{"formula": "orthorhombic Sr2Au2Sb", "sg": "Immm", "xc": "r²SCAN+rVV10", "G [GPa]": 18.8, "Young's modulus [GPa]": 50.7, "lateral contraction ratio ν": 0.35, "ρ_calc [g/cc]": 8.49, "bulk modulus B [GPa]": 54.8, "elastic anisotropy index Aᵁ": 0.85}
{"formula": "monoclinic Be3(PO4)2·2H2O", "sg": "C2/c", "xc": "r2SCAN", "vibrational Helmholtz free energy at 50 K [meV atom⁻¹]": 150, "vibrational Helmholtz free energy at 100 K [meV atom⁻¹]": 150, "vibrational Helmholtz free energy at 200 K [meV atom⁻¹]": 145, "vibrational Helmholtz free energy at 298 K [meV atom⁻¹]": 136, "vibrational Helmholtz free energy at 600 K [meV atom⁻¹]": 82, "vibrational Helmholtz free energy at 1000 K [meV atom⁻¹]": -34}
{"formula": "triplite Mn2(PO4)F", "xc": "r²SCAN+U shifted to the HSE06 gap", "direct absorption onset at α = 1 μm⁻¹ [eV]": 5.83, "calculated E_onset − Eg [eV]": 1.19, "direct absorption onset at α = 10 μm⁻¹ [eV]": 7.01, "589 nm absorption coefficient due to k-conserving transitions [per μm]": 0.00, "η_max of an ideal 0.5 μm thick solar cell (direct transitions only) [%]": 0.0}
{"formula": "monoclinic Ga2AlTe3", "sg": "C2/m", "xc": "HSE06", "calculated smallest direct gap [eV]": 1.64, "bandgap calculated with spin–orbit coupling (SOC) [eV]": 1.57, "calculated minimum direct band gap with spin-orbit coupling [eV]": 1.57}
{"formula": "triclinic C18H24F12N8NiP2", "sg": "P-1", "xc": "r²SCAN+rVV10 shifted to the HSE06 gap", "static refractive index n(0)": 1.62, "electronic contribution to the dielectric constant": 2.64, "refractive index at 589 nm": 1.65, "birefringence in the long-wavelength limit": 0.162, "refractive-index anisotropy at 589 nm": 0.176, "νd": 33}
{"formula": "orthorhombic Si2Ge3C", "sg": "Imm2", "case": "+1.5% shear strain between [010] and [100]", "xc": "MACE-MPA-0 (machine-learned potential)", "softest optical mode frequency at q = 0 (negative if unstable) [cm^-1]": 100.7}
{"formula": "colquiriite-type LiCaCrF6", "xc": "HSE06", "remark": "without scattering by spins", "aa component of the lattice thermal conductivity tensor at 300 K (phonon Boltzmann equation, DFT-HSE06) [W/(m K)]": 3.78, "κph,b (300 K, HSE06 BTE) [W/(m K)]": 3.78, "lattice thermal cond. κ_latt ∥ c (T = 300 K, HSE06, Boltzmann eq.) [W/(m K)]": 3.74, "average isotopically pure lattice thermal conductivity at 300 K (BTE, HSE06) [W/(m K)]": 3.78, "BTE-calculated κ_latt in the direction of easiest heat flow at 300 K (DFT-HSE06) [W/(m K)]": 3.78}
{"formula": "CsPdP2O7", "sg": "C2", "xc": "r2SCAN", "electric field gradient Vzz at Cs [×10²¹ V/m²]": -4.27, "electric field gradient asymmetry η at the cesium nucleus": 0.38, "magnitude of the Cs quadrupole coupling constant [MHz]": 0.354, "highest nuclear quadrupole resonance frequency of cesium [MHz]": 0.075, "electric field gradient Vzz at P [×10²¹ V/m²]": 5.26, "electric field gradient asymmetry η at the phosphorus nucleus": 0.45}
{"formula": "P21/c GeS2(001) on I4/mmm Bi2O2Se(112)", "xc": "r²SCAN+rVV10", "work of separation per unit area [J m-2]": 0.320, "minimum atom–atom distance between film and substrate [Å]": 3.17, "interface dipole potential [eV]": 0.149}
{"formula": "scheelite HfGeO4", "xc": "strained cells' levels (r²SCAN, without spin-orbit coupling)", "hole deformation potential [eV]": 1.8}
{"formula": "tetragonal ScTa4Ru5", "sg": "P4/mmm", "xc": "r2SCAN", "atomic volume [Å3/atom]": 15.9}
{"formula": "orthorhombic SrCu2GeSe4", "sg": "Ama2", "xc": "r2SCAN", "single-crystal elastic constant C11 [GPa]": 95.4, "single-crystal elastic constant C12 [GPa]": 31.4, "single-crystal elastic constant C13 [GPa]": 32.6, "single-crystal elastic constant C22 [GPa]": 69.7, "single-crystal elastic constant C23 [GPa]": 18.8, "single-crystal elastic constant C33 [GPa]": 96.9}
{"formula": "PuBr3-type NdBr3", "case": "electrons in the conduction band", "xc": "r²SCAN+SOC", "Seebeck coefficient at 900 K and a carrier concentration of 1e+18 cm⁻³ [uV/K]": -649, "Seebeck coefficient at 900 K and a carrier concentration of 1e+19 cm⁻³ [uV/K]": -451, "Seebeck coefficient at 900 K and a carrier concentration of 1e+20 cm⁻³ [uV/K]": -257, "Seebeck coefficient at 900 K and a carrier concentration of 1e+21 cm⁻³ [uV/K]": -97}
{"formula": "triclinic Mg7FeSi4O16", "sg": "P-1", "case": "at 600 K", "xc": "r²SCAN+U", "κph [W/(m K)]": 4.2, "κL (isotopically pure) [W/(m K)]": 4.3, "lattice thermal conductivity κL for 100 nm grains [W/(m K)]": 3.6, "lattice component of thermal diffusivity [mm²/s]": 1.2, "volumetric specific heat at constant volume [MJ/(m³ K)]": 3.53, "specific-heat-weighted anharmonic phonon linewidth in percent of frequency": 3.1}
{"formula": "tetragonal RhPdGa", "sg": "I4mm", "xc": "r2SCAN", "L*": 82, "CIELAB red-green coordinate a*": 2, "CIELAB b*": 12, "C* value in CIELAB color space": 12}
{"formula": "hexagonal Zr6IrSe2", "sg": "P-62m", "xc": "r2SCAN", "G [GPa]": 65.3, "Young's modulus [GPa]": 168, "lateral contraction ratio ν": 0.29, "ρ_calc [g/cc]": 8.26, "bulk modulus B [GPa]": 131, "elastic anisotropy index Aᵁ": 0.08}